Simulation summary

Task: estimate the r2SCAN result for NbAu3 [P4/mmm].
Answer: hyperbolic bandwidth 0.00 eV and mean imaginary part of the interband dielectric function from 800 to 2500 nm 41

Q: What does r2SCAN give for Hf4Se5S [C2/m]?
A: The hyperbolic bandwidth is 0.75 eV and the mean imaginary part of the interband dielectric function from 800 to 2500 nm is 3.5.

Task: estimate the r2SCAN result for YMgPd2In4 [Amm2].
Answer: hyperbolic bandwidth 0.00 eV and mean imaginary part of the interband dielectric function from 800 to 2500 nm 39

Q: What does r2SCAN give for YPt2In [P63/mmc]?
A: The hyperbolic bandwidth is 0.00 eV and the mean imaginary part of the interband dielectric function from 800 to 2500 nm is 36.

Q: What does r2SCAN+rVV10 give for Sn2Se3 [R-3c]?
A: The hyperbolic bandwidth is 0.04 eV and the mean imaginary part of the interband dielectric function from 800 to 2500 nm is 12.

Q: What does r2SCAN give for AgZn6Ga [R-3]?
A: The hyperbolic bandwidth is 0.00 eV and the mean imaginary part of the interband dielectric function from 800 to 2500 nm is 73.

Task: estimate the r2SCAN result for LiRhGa5 [P4/mmm].
Answer: hyperbolic bandwidth 0.00 eV and mean imaginary part of the interband dielectric function from 800 to 2500 nm 48

Q: What does r2SCAN give for Ti4V2Mo [R-3m]?
A: The hyperbolic bandwidth is 0.00 eV and the mean imaginary part of the interband dielectric function from 800 to 2500 nm is 58.

Q: What does r2SCAN give for Sc4MgHf [P4/mmm]?
A: The hyperbolic bandwidth is 0.00 eV and the mean imaginary part of the interband dielectric function from 800 to 2500 nm is 43.

Q: What does r2SCAN give for SrRh2Si2 [Fddd]?
A: The hyperbolic bandwidth is 0.00 eV and the mean imaginary part of the interband dielectric function from 800 to 2500 nm is 29.

Q: What does r2SCAN give for MgPd8Cu2 [C2/m]?
A: The hyperbolic bandwidth is 0.00 eV and the mean imaginary part of the interband dielectric function from 800 to 2500 nm is 51.

Task: estimate the r2SCAN result for CuAg2Zn6 [Cmmm].
Answer: hyperbolic bandwidth 0.00 eV and mean imaginary part of the interband dielectric function from 800 to 2500 nm 40